Computed values

orthorhombic PuRb2F5 (Pnma) by r²SCAN+U → first-neighbor distance r(Pu–F) 2.29 Å, first-neighbor distance r(Rb–F) 2.80 Å
sillenite CrBi12O20 by r²SCAN+U → first-neighbor distance r(Cr–O) 1.78 Å, first-neighbor distance r(Bi–O) 2.08 Å
monoclinic BiCm3O3 (C2/m) by DFT-r2SCAN → dNN(Cm–O) 2.28 Å, shortest Bi–Cm interatomic distance 3.29 Å
orthorhombic Pt2Zr3Sc (Pmc21) by DFT-r2SCAN → first-neighbor distance r(Zr–Pt) 2.68 Å, first-neighbor distance r(Sc–Pt) 2.73 Å
orthorhombic CoPuGeH2 (Cmcm) by DFT-r2SCAN → first-neighbor distance r(Co–H) 1.63 Å, first-neighbor distance r(Pu–H) 2.29 Å, first-neighbor distance r(Co–Ge) 2.51 Å
tetragonal Pt6UY (P4/mmm) by DFT-r2SCAN → first-neighbor distance r(Pt–Pt) 2.90 Å, first-neighbor distance r(U–Pt) 2.90 Å, first-neighbor distance r(Y–Pt) 2.91 Å
orthorhombic GaCsHP3O10 (Pca21) by DFT-r2SCAN → first-neighbor distance r(H–O) 1.06 Å, first-neighbor distance r(P–O) 1.49 Å, first-neighbor distance r(Ga–O) 1.94 Å, first-neighbor distance r(Cs–O) 3.09 Å
tetragonal ordered Na0.5Li0.5Cl (P4/mmm) by DFT-r2SCAN → first-neighbor distance r(Li–Cl) 2.70 Å, first-neighbor distance r(Na–Cl) 2.70 Å
orthorhombic Pd2NiS2 (Ibam) by DFT-r2SCAN → first-neighbor distance r(Ni–S) 2.25 Å, first-neighbor distance r(Pd–S) 2.36 Å
trigonal ordered Ba0.25Sr0.75Cu (P3m1) by r²SCAN+rVV10 → first-neighbor distance r(Cu–Cu) 2.48 Å, first-neighbor distance r(Sr–Cu) 3.17 Å, first-neighbor distance r(Ba–Cu) 3.28 Å
K2Sc2Bi2S (I4/mmm) by r²SCAN+rVV10 → first-neighbor distance r(Sc–S) 2.47 Å, first-neighbor distance r(Sc–Bi) 3.17 Å, first-neighbor distance r(K–S) 3.19 Å
orthorhombic Nd2BaO4 (Pnma) by DFT-r2SCAN → first-neighbor distance r(Nd–O) 2.33 Å, first-neighbor distance r(Ba–O) 2.77 Å